Computed values

| Formula | Space group | Functional | Result |
|---|---|---|---|
| indium niobate (InNbO$_{4}$) | Cmmm | MACE-MPA-0 (machine-learned potential) | cell volume V 155.6 Å³; number of atoms in the cell 12 |
| RbLiNpCl$_{6}$ | P$\bar{3}$1c | r2SCAN+U | unit cell volume (18 atoms) 577.8 Å³; volume per atom 32.10 Å³ |
| PdFe$_{2}$CoNi | P4mm | PET-OMat-S (machine-learned potential) | cell volume V 122.5 Å³; number of formula units Z 2 |
| Rb$_{3}$Co$_{4}$F$_{12}$ | P4/mmm | r2SCAN | unit cell volume 264.9 Å³; number of formula units Z 1 |
| SnSi$_{7}$ | Amm2 | PBEsol | volume of the unit cell 345.9 Å³; number of atoms in the cell 16 |
| AuAl | Pnma | PET-OMAD-S (machine-learned potential) | unit-cell volume 136.0 Å³; number of formula units Z 4 |
| stishovite (silica) | - | MACE-MPA-0+D3(BJ) (machine-learned potential) | unit-cell volume 47.92 Å³; number of atoms in the cell 6; volume per atom 7.986 Å³ |
| delta-tantalum nitride | Fm$\bar{3}$m | revPBE | cell volume (8 atoms) 87.09 Å³ |
| CaMgO2 | P4/nmm | HSE06 | cell volume V (Z = 2) 101.5 Å³ |
| magnesium aluminate spinel | - | r2SCAN | unit cell volume 527.0 Å³; number of atoms in the cell 56 |
| L11 PtAg | R$\bar{3}$m | r2SCAN | cell volume (hexagonal axes, Z = 3) 96.12 Å³ |
| Sn$_{3}$CdS$_{4}$ | P$\bar{4}$3m | PBEsol | unit cell volume 247.9 Å³; number of atoms in the cell 8 |